At the r2SCAN level, monoclinic Mg3In4Sn (C2/m) shows a C46 of -1.3 GPa.
At the HSE06 level, CB electrons in orthorhombic PrAsS (Pnma) shows a peak thermoelectric power factor per relaxation time at 600 K for a thermopower magnitude of 100 μV/K or more of 22 ×10¹⁰ W/(m K² s) and a peak thermoelectric power factor per relaxation time at 900 K for a thermopower magnitude of 100 μV/K or more of 47 ×10¹⁰ W/(m K² s).
According to r2SCAN + spin-orbit coupling, holes in SrCaMgAsP (Cmc21) has a maximum S²σ/τ at 300 K of 5.3 ×10¹⁰ W/(m K² s), a maximum S²σ/τ at 600 K of 17 ×10¹⁰ W/(m K² s) and a maximum S²σ/τ at 900 K of 29 ×10¹⁰ W/(m K² s).
At the r2SCAN + spin-orbit coupling level, CB electrons in orthorhombic La3SnO6 (Cmc2_1) (remark: The undoped crystal's own electrons and holes change the coefficient by 10 μV/K or more up to 10²⁰ per cm³ at 300 K, up to 10²⁰ at 600 K and up to 10²¹ at 900 K, and the second set's often at heavier doping and lower temperature too. Those values, of which some even have their sign reversed, hang on the overlap, and on giving electrons and holes the same relaxation time. r2SCAN can close a real gap. HSE06 gives these bands no gap) shows a maximum S²σ/τ at 300 K of 0.83 ×10¹⁰ W/(m K² s) and a maximum S²σ/τ at 600 K of 0.058 ×10¹⁰ W/(m K² s).
At the r2SCAN level, tetragonal La2SnO2 (I4/mmm) shows a Vzz(La) of 3.68 ×10²¹ V/m², a ηQ(La) of 0.00, a La NQCC (absolute value) of 18.3 MHz, a highest pure quadrupole resonance frequency of lanthanum of 3.93 MHz, a Vzz(Sn) of -43.7 ×10²¹ V/m² and a ηQ(Sn) of 0.00.
At the r2SCAN with HSE06 band edges level, antimony at the germanium position in triclinic CaGe2O5 (at (0, 0, 0.5) on the 1b Wyckoff position) shows an unpaired-electron count n_unp at a net charge of +1 of 0.00, an unpaired-electron count n_unp at a net charge of 0 of 1 and an unpaired-electron count n_unp at a net charge of -1 of 0.00.
At the r2SCAN level, SmAgIn2 (P4/mbm) shows a ΔHf of -0.4 eV per atom.
At the r2SCAN level, monoclinic Au8Zn2Ge (Cm) shows a n(Ge 4p) per atom summed over filled states of 3.1 and a mean energy of the filled germanium 4p states measured from the Fermi level of -4.03 eV.
At the r2SCAN level, tetragonal iron monoaluminide (P4/mmm) shows a G-modulus of 56.8 GPa and a modulus of elasticity in tension of 146 GPa. Measurements on FeAl (B2, Pm-3m) find a Young's modulus of 261 GPa.
At the r2SCAN level, monoclinic monopotassium phosphate (P2_1/c) shows a hull distance of 12 meV per atom, an energy of cohesion of 4.49 eV per atom and a density of 2.35 g/cc. When KH2PO4 (tetragonal, I-42d) is measured, the density is 2.335 g/cm³ (powder, 299 K, X-ray diffraction).
At the HSE06 level, tetragonal La4YCu5 (110) (P4/mmm) (10.0 Å thin film) shows a mean density of states in a window of roughly ±0.2 eV centred on EF of 0.791 states/eV per atom.
According to r2SCAN, rhombohedral Sr2RhIrZn6 (R-3m) has a mean Bader atomic volume of strontium of 21.0 Å3, a mean Bader atomic volume of rhodium of 23.6 Å3, a mean Bader atomic volume of iridium of 28.6 Å3 and a mean Bader atomic volume of zinc of 19.8 Å3.
At the r2SCAN+rVV10 level, monoclinic K2BiScTe4 (P2/m) shows a hull distance of 8 meV per atom, an energy of cohesion of 3.43 eV per atom, a density of 5.10 g/cc and an E_form (SOC) of -1.061 eV per atom.
According to r2SCAN+U, trigonal CeTiSbO6 (P312) has a density-of-states mass of conduction electrons of 1.2 m_e, a 300 K effective density of conduction-band states NC of 3.2e+19 cm^-3, an energy distance to the next-lowest conduction band with the same spin orientation of 0.64 eV, a ΔE from CBM to opposite-spin CBM of 0.01 eV, a density of states effective mass of holes of 30 m_e and an effective valence band density of states (300 K) of 4.2e+21 cm^-3.
At the HSE06 + spin-orbit coupling level, orthorhombic SrInAs (Pnma) shows an intrinsic conductivity per unit relaxation time (σ/τ) at T = 300 K of 32 ×10¹⁸ per Ω m s, an intrinsic conductivity per unit relaxation time (σ/τ) at T = 600 K of 35 ×10¹⁸ per Ω m s and an intrinsic conductivity per unit relaxation time (σ/τ) at T = 900 K of 41 ×10¹⁸ per Ω m s.
According to r2SCAN+U, tetragonal NpMo2O6 (P4_2/mnm) has a plasma energy of 1.16 eV, an RMS Fermi velocity of 1.83 ×10⁵ m/s, a ρ0λ product of 73.0 ×10⁻¹⁶ Ω m², a smallest intraband plasma frequency of 1.12 eV, a highest plasma frequency ωp in any direction of 1.25 eV and a ρ × λ (best axis) of 53.9 ×10⁻¹⁶ Ω m².
According to r2SCAN + spin-orbit coupling, orthorhombic FeCo2B (Pnma) has a net spin magnetization of 1.70 T.
At the HSE06 level, monoclinic BiGaO3 (Cm) shows a unit cell dimension a of 5.264 Å, a length of lattice vector b of 5.232 Å, a cell parameter along the c axis of 4.793 Å, a density of 8.233 g/cc, a ⟨dNN⟩ of 1.948 Å and a β (conventional cell) of 93.33 degrees.
According to r2SCAN+rVV10, orthorhombic Ba5P2O (Pnma) has an energy of cohesion of 4.08 eV per atom and a density of 4.25 g/cc.
According to HSE06 + spin-orbit coupling, CB electrons in hexagonal SrNb4O11 (P6_322) has a S at carrier concentration 1e+18 cm⁻³ and T = 900 K of -812 μV/K, a S at carrier concentration 1e+19 cm⁻³ and T = 900 K of -613 μV/K, a S at carrier concentration 1e+20 cm⁻³ and T = 900 K of -415 μV/K and a S at carrier concentration 1e+21 cm⁻³ and T = 900 K of -218 μV/K.
At the HSE06 level, substitutional S on the N site at the Pt(001)/GaN(0001) interface (1.42 x 10^14 cm^-2) (remark: the reference site may not be converged; a lone dopant may differ; an idealized interface; the same calculation in r2SCAN failed its lab check on Si and Ge) shows an E_seg (relative to bulk GaN) of -2.10 eV.
At the PET-MAD-S 1.6+D3(BJ) (machine-learned potential) level, orthorhombic HgZnSTe (I2_12_12_1) shows a lowest zone-center optical phonon frequency (negative if imaginary) of 34.24 1/cm, an average lattice thermal conductivity at 300 K of 1.351 W m-1 K-1 and an average κL at 300 K (isotopically pure) of 1.362 W m-1 K-1.
At the r2SCAN shifted to the HSE06 gap level, tetragonal Li2NpF8 (I4/mmm) shows an optical absorption edge at 1 μm⁻¹ (direct transitions only) of 4.47 eV, a calculated absorption onset relative to the band gap of 1.31 eV, an optical absorption edge at 10 μm⁻¹ (direct transitions only) of 4.73 eV, a direct contribution to the absorption coefficient at 589 nm of 0.00 per μm and an ideal solar cell efficiency for a 0.5 μm thick absorber with direct absorption only of 0.6 %.
According to r2SCAN, Rb5AuO2Te (P4/mmm) has a lowest zone-center optical phonon frequency (negative if imaginary) of 45.28 1/cm.
At the r2SCAN+rVV10 shifted to the HSE06 gap level, monoclinic Ba2As2Te5 (P2_1) shows a calculated absorption onset relative to the band gap of 0.07 eV, an optical absorption edge at 10 μm⁻¹ (direct transitions only) of 1.17 eV, a direct contribution to the absorption coefficient at 589 nm of 30 per μm and an ideal solar cell efficiency for a 0.5 μm thick absorber with direct absorption only of 21.9 %.
At the r2SCAN level, trigonal MnCoGa (P-3m1) shows a bulk modulus B0 of 129 GPa.
At the r2SCAN+U level, rhombohedral Mn2InTaO6 (R3) shows a mh* (ab plane) of 3.2 m_e and a c-axis hole mass mh,c of 7.4 m_e.
At the r2SCAN level, rhombohedral K2LiAlH6 (R-3m) shows a 1D u_rms(K) at 0 K of 0.061 Å, a 1D u_rms(Li) at 0 K of 0.093 Å, a 1D u_rms(Al) at 0 K of 0.055 Å and a 1D u_rms(H) at 0 K of 0.144 Å.
According to r2SCAN, tetragonal Ti2Pd (P4/nmm) has a mean density of states in a window of roughly ±0.2 eV centred on EF of 1.195 states/eV per atom, a direction-averaged Drude plasma frequency of 3.664 eV, an intraband plasma frequency ωp (E ∥ ab) of 4.217 eV, a ρ × λ (directional average) of 10.52 10⁻¹⁶ Ω m², a resistivity–mean free path product in the basal plane of 7.949 10⁻¹⁶ Ω m² and a bulk resistivity × MFP, c direction of 29.88 10⁻¹⁶ Ω m².
According to HSE06, monoclinic Sr2GdMoO6 (P2_1/c) has a max. abs. magnetic moment per Gd atom (within atomic spheres) of 6.85 μ_B and a max. abs. magnetic moment per Mo atom (within atomic spheres) of 0.51 μ_B.
At the r2SCAN level, monoclinic K4ZnOS2 (010) (P2_1/c) shows a surface energy γ of 0.3 J m-2.
At the r2SCAN level, Sc8CuC4 (I4/m) shows a bulk modulus B0 of 90 GPa.